Formula	Space group	Theory	Result
Ti3MnZn2C	Fd-3m	r2SCAN	unit cell volume (112 atoms) 1544 Å³
orthorhombic Al3 Ga1 P3 Sb1	#38	PBEsol	unit cell volume 357.6 Å³; number of formula units Z 2
trigonal Ag1 Cd1 I6 Sc1	#149	r2SCAN+rVV10	conventional cell volume (9 atoms) 307.7 Å³; volume per atom 34.19 Å³
orthorhombic Ag2 Sn1 Te3	#36	LDA	unit cell volume (24 atoms) 764.5 Å³